Computed values

Co12Pt17 (space group #217) by r2SCAN meta-GGA → elastic constant (C11) 366 GPa, elastic constant (C12) 173 GPa, elastic constant (C44) 40.2 GPa
Ti2VTe6 (space group #12) by r²SCAN+rVV10 → bulk modulus 34 GPa
Tl4Sb2S5 (space group #8) by r²SCAN+rVV10 → energy above hull 43 meV/atom, cohesive energy 3.14 eV/atom, density 6.53 g/cm³, formation energy with spin-orbit coupling -0.326 eV/atom
Si13C14P (space group #146) by r2SCAN meta-GGA → least plasma energy over polarisations 3.18 eV, ratio of the second-greatest to the greatest of the three principal plasma energies 1, share of sunlight that a flat surface absorbs 70 %, transmittance of daylight through a film 10 nm thick 92 %, plasmonic quality −ε1/ε2 at 633 nm 0.00, reflectance at 633 nm 12 %
Ta(110) on Ti-ended Ti2AlN(0001) (211 MAX structure) by r²SCAN+rVV10 → work of separation 5.11 J/m², work of adhesion (at most twice the metal's surface energy) 5.11 J/m², contact angle 38.1 degrees, spacing 2.44 Å
Li2BaSiSe4 (space group #121), 300 K by r²SCAN+rVV10 → frequency below which heat is carried (50%) 45 cm-1, frequency below which heat is carried (90%) 94 cm-1
MgNiSn3 (space group Cmmm) by r2SCAN meta-GGA → unscreened plasma energy of free electrons 4.72 eV, least unscreened plasma energy over polarisations 3.24 eV, lowest plasmon 13.54 eV, plasmonic quality −ε1/ε2 at 633 nm 0.25, sunlight absorbed by an opaque piece 36 %, daylight through a 10 nm film 20 %
cubic yttrium oxide (space group #206) by r2SCAN meta-GGA → electrons per atom (filled shells, Y 4d) 1.2, band centre from the valence band top (filled shells, Y 4d) -1.88 eV, electrons per atom (filled shells, O 2p) 4.9, band centre from the valence band top (filled shells, O 2p) -1.33 eV